CeRhIn (space group P$\bar{6}$2m, no. 189), +1.5% biaxial strain parallel to (0001), zero out-of-plane strain
functional: DFT-r2SCAN
mean nearest-neighbour (NN) spacing: 2.893 Å
minimum first-shell distance around Rh: 2.762 Å
distance from rhodium to the furthest atom in its first coordination sphere: 3.044 Å

LiAgC$_2$ (space group P$\bar{6}$m2, no. 187), (11$\bar{2}$0) facet, thickness t = 7.5 Å
functional: DFT-r2SCAN
mean nearest-neighbour (NN) spacing: 1.674 Å
film thickness t from the outermost nuclear positions: 6.147 Å
shortest interatomic contact: 1.239 Å

delta-Al3Ni2 (space group P-3m1), +2.25% shear strain between [1-100] and [0001]
functional: DFT-r2SCAN
mean nearest-neighbour (NN) spacing: 2.416 Å
minimum first-shell distance around Ni: 2.413 Å
distance from nickel to the furthest atom in its first coordination sphere: 2.724 Å

SnAs$_2$S$_2$Te$_2$ (space group R3m, no. 160), in the SnSb$_2$S$_2$Te$_2$ lattice
functional: r²SCAN+rVV10
mean nearest-neighbour (NN) spacing: 2.811 Å
mean As-site bond distance (CN = 6): 2.790 Å

Ir$_5$NiGe$_4$ (space group Pm, no. 6), in the Co$_5$NiGe$_4$ lattice
functional: DFT-PBEsol
mean nearest-neighbour (NN) spacing: 2.298 Å
mean Ir-site bond distance (CN = 11): 2.600 Å

NaYSeTe (space group I212121), +1.6% biaxial strain in the (001) plane, other dimensions held
functional: DFT-r2SCAN
mean nearest-neighbour (NN) spacing: 2.857 Å
minimum first-shell distance around Te: 2.980 Å
distance from tellurium to the furthest atom in its first coordination sphere: 3.198 Å

TiCoZn (space group Cmcm, no. 63), in the ZrCoZn lattice
functional: DFT-r2SCAN
mean nearest-neighbour (NN) spacing: 2.552 Å
mean Ti-site bond distance (CN = 15): 2.968 Å

Na$_2$Pd$_3$O$_4$ (space group Immm, no. 71), +2% uniaxial deformation along [001], cell otherwise fixed
functional: DFT-HSE06
mean nearest-neighbour (NN) spacing: 2.105 Å
minimum first-shell distance around Na: 2.358 Å
distance from sodium to the furthest atom in its first coordination sphere: 2.358 Å